According to PBEsol, ScGaAl2N4 in Pm, no. 6 has a volume of the conventional unit cell of 92.30 Å³ and a number of formula units Z of 1. At the PW91 level, Hg2Cd2SeSTe2 in Pmm2, no. 25 shows a volume of the conventional unit cell of 524.4 Å³, a number of formula units Z of 2 and a volume per atom of 32.78 Å³. According to PET-MAD-S 1.6+D3(BJ) (machine-learned potential), ordered GaTe0.75Se0.25 in P3m1, no. 156 has a volume of the conventional unit cell (8 atoms) of 230.0 Å³. At the r2SCAN+rVV10 level, thallium(I) orthovanadate in Imm2, no. 44 shows a volume of the conventional unit cell of 301.8 Å³ and a number of formula units Z of 2. According to r²SCAN, BeTl2GeSb4 in I-4 has a volume of the conventional unit cell of 492.2 Å³, a number of formula units Z of 2 and a volume per atom of 30.76 Å³. According to HISS, HfTi3Mn3Ir in Pmmm, no. 47 (remark: doubtful) has a volume of the conventional unit cell of 114.6 Å³ and a number of formula units Z of 1. At the PBE level, IrCuAl in F-43m shows a volume of the conventional unit cell (12 atoms) of 185.1 Å³. At the PBEsol level, Ba3Sr2Nb4O15 in P3m1, no. 156 shows a volume of the conventional unit cell (Z = 1) of 330.4 Å³. At the PBEsol level, Ti2MoSi6 in C222, no. 21 shows a volume of the conventional unit cell (Z = 2) of 244.2 Å³ and a volume per atom of 13.57 Å³. At the r2SCAN+rVV10 level, AgAsS2 in P-1 shows a volume of the conventional unit cell (Z = 12) of 1045 Å³. According to PBEsol, Ti5WAlSnO in Pmn2_1, no. 31 has a volume of the conventional unit cell of 271.1 Å³, a number of formula units Z of 2 and a volume per atom of 15.06 Å³. At the PET-OMAD-S (machine-learned potential) level, ZrNb2MoN4 in P-3m1, no. 164 shows a volume of the conventional unit cell (Z = 1) of 86.19 Å³ and a volume per atom of 10.77 Å³. According to PBEsol, La3GaBr3 in Pm-3m, no. 221 has a volume of the conventional unit cell (7 atoms) of 220.2 Å³. At the B3LYP level, antifluorite lithium telluride shows a volume of the conventional unit cell of 282.2 Å³ and a number of atoms in the cell of 12. At the rev-vdW-DF2 level, TiW2Sb in P42/mmc shows a volume of the conventional unit cell of 135.6 Å³ and a number of atoms in the cell of 8. According to r²SCAN, Sr3W5N12 in I4132 has a volume of the conventional unit cell (160 atoms) of 2238 Å³ and a volume per atom of 13.99 Å³. According to PBEsol, Co2NiGe2 in Pmma has a volume of the conventional unit cell of 121.4 Å³ and a number of atoms in the cell of 10. According to r²SCAN, ScGaN2 in P4/nmm, no. 129 has a volume of the conventional unit cell of 83.87 Å³ and a number of formula units Z of 2. According to r2SCAN+rVV10, ZnAlSbTe in R3m, no. 160 has a volume of the conventional unit cell (hexagonal axes) of 344.2 Å³ and a number of atoms in the cell of 12. At the PET-OMAD-S+D3(BJ) (machine-learned potential) level, ZrSi3C4 in R3m, no. 160 shows a volume of the conventional unit cell (hexagonal axes, 24 atoms) of 275.8 Å³ and a volume per atom of 11.49 Å³. At the r²SCAN level, TaIr3 in P6_3/mmc, no. 194 shows a volume of the conventional unit cell (8 atoms) of 118.4 Å³. At the MACE-MPA-0 (machine-learned potential) level, Ti2V2Ru in R-3m, no. 166 shows a volume of the conventional unit cell (hexagonal axes) of 220.0 Å³ and a number of formula units Z of 3. According to SevenNet-l3i5 (machine-learned potential), Sr2RhNiSi2 in P-4m2, no. 115 has a volume of the conventional unit cell (Z = 1) of 147.9 Å³. At the r²SCAN level, Zr2Zn2In in P4/mbm shows a volume of the conventional unit cell of 189.7 Å³ and a number of atoms in the cell of 10.